Simulation summary

Formula	Symmetry	Case	Functional	Remark	Result
Sc3In3ZrSe8	R-3m, #166	-	r2SCAN+rVV10	-	DOS(EF) 0.021 per eV per atom
B-Ta2O5	C2/c	interstitial Al	r2SCAN with HSE06 band edges	further charges may be stable	no-phonon line energy for hole trapping by the defect in charge state +2 3.99 eV; E_rel (h⁺ capture at q = +2) 0.82 eV; average phonon energy ⟨ħω⟩ for hole trapping at a defect of charge +2 83 meV; lower limit of the Huang-Rhys parameter for hole capture at q = +2 9.9; classical barrier for nonradiative hole capture in charge state +2 3.06 eV; PL band maximum ħω_max for radiative capture of a VBM hole in charge state +2 3.17 eV
Pd9Ga2Sn	P4/mmm	-	r2SCAN	-	reflectance (λ = 450 nm) 62 %; reflectance (λ = 550 nm) 67 %; reflectance (λ = 633 nm) 66 %; reflectance (λ = 650 nm) 65 %
Zr2Rh	Cmcm, #63	-	r2SCAN	-	reflectance (λ = 450 nm) 50 %; reflectance (λ = 550 nm) 61 %; reflectance (λ = 633 nm) 64 %; reflectance (λ = 650 nm) 64 %
nickel hexafluorosilicate (NiSiF6)	R-3, #148	-	r2SCAN+U+rVV10	the magnetic order is undecided	net magnetic moment μ 0.25 μ_B/atom
MgZr2O5	C2/c	-	diffusion Monte Carlo on cohesion (with LDA's fixed nodes, against r2SCAN)	-	cohesive energy correction ΔE_coh from diffusion quantum Monte Carlo 0.07 eV/atom
ScHf2Ir2PtBiSb2	Imm2, #44	gap: G0W0, wavelength: 365, period: 100, width: 30, height: 150	r2SCAN with the gap of G₀W₀@r2SCAN, with independent particles	-	optical constant n of the film at a wavelength of 365 nm 3.85; imaginary refractive index k of the film at 365 nm 2.56
Ba2CPNIBr	Cm	1 + 1 superlattice	TASK	-	strong-absorption onset (α = 10 μm⁻¹) 4.003 eV; power reflection coefficient at 589 nm 9.738 %; real refractive index (589 nm) 1.907; optical constant k at λ = 589 nm 0.000; real refractive index (193 nm) 1.804; optical constant k at λ = 193 nm 0.644
CsPu2O6	P-1, #2	-	r2SCAN+U	-	formation energy per atom -2.71 eV/atom
FeCoPt6	P4/mmm, #123	-	r2SCAN	-	formation energy per atom -0.22 eV/atom
Cs4Mg3Cl10	Cmce	-	r2SCAN+rVV10	-	volume per atom 29.2 Å³/atom
LaAg2Zn3	P6/mmm	-	r2SCAN	-	ħω_p (intraband, unscreened) 5.10 eV; lowest principal unscreened plasma frequency 5.00 eV; first (lowest) plasmon energy 11.27 eV; localized surface plasmon resonance quality factor −ε1/ε2 at 633 nm 0.33; solar absorptance of an opaque sample 34 %; VLT (10 nm film) 27 %